Computed values

RbInP2O7 (P2_1/c)
functional: r²SCAN shifted to the HSE06 gap
refractive index at long wavelengths: 1.58
electronic permittivity: 2.51
refractive index at 589 nm: 1.60
birefringence at long wavelengths: 0.010
birefringence at 589 nm: 0.011
Abbe number: 75

TiW6Cr (P4/mmm)
functional: r2SCAN
mean interband ε2 from 800 to 2500 nm: 40

sinoite (Si2ON2), neutral silicon vacancy defect (VSi), Si-rich growth conditions
functional: r2SCAN
formation energy: 12.36 eV

Y2PtSe (Cmcm)
functional: r2SCAN
remark: metallic, and in good metals electrons carry most of the heat
bulk over shear modulus: 2.58
longitudinal sound speed: 4.12 km/s
transverse sound speed: 2.08 km/s
mean sound speed: 2.34 km/s
Debye temperature: 243 K
minimum lattice thermal conductivity: 0.56 W/(m K)

Y6AgSi2S14 (P1)
functional: r2SCAN
energy above hull: 20 meV/atom
cohesive energy: 5.17 eV/atom
density: 3.96 g/cm³

V4Fe3Si (Fmm2), spin polarization neglected
functional: r2SCAN
formation energy: 0.10 eV/atom

La2RuZn2 (C2/m), Ru-99 Moessbauer spectrometry
functional: r2SCAN
isomer shift against Ru metal (Ru): 0.05 mm/s
quadrupole coupling (Ru): -1.02 mm/s
field gradient Vzz (Ru): -13.1 ×10²¹ V/m²
field gradient's asymmetry (Ru): 0.44

CdRhF6 (R-3)
functional: r²SCAN and HSE06
electronic permittivity: 2.73
ionic permittivity: 3.05
refractive index: 1.65
birefringence: 0.035
reflectance below the gap: 0.060
electronic polarisability: 9.55 Å³ per formula unit

B1 YBi
functional: r²SCAN + SOC
remark: The undoped crystal's own electrons and holes change the coefficient by 10 μV/K or more up to 10²¹ per cm³ at 300 K, up to 10²¹ at 600 K and up to 10²¹ at 900 K, and the second set's often at heavier doping and lower temperature too. Those values, of which some even have their sign reversed, hang on the overlap, and on giving electrons and holes the same relaxation time. r2SCAN can close a real gap. HSE06 gives these bands no gap
undoped conductivity over relaxation time (300 K): 130 ×10¹⁸ per Ω m s
undoped conductivity over relaxation time (600 K): 130 ×10¹⁸ per Ω m s
undoped conductivity over relaxation time (900 K): 130 ×10¹⁸ per Ω m s

Ir5CuAl4 (P4/mmm)
functional: r2SCAN
theoretical band gap: 0.00 eV

Rb2MoO4 (C2/m)
functional: r2SCAN
formation energy: -2.27 eV/atom
measured: formation enthalpy -1493.7 kJ/mol

BaMn2O4 (P21/m)
functional: spin-polarised G₀W₀@HSE06
margin from the conduction edge up to the lowest empty d level by G0W0 from HSE06: 0.00 eV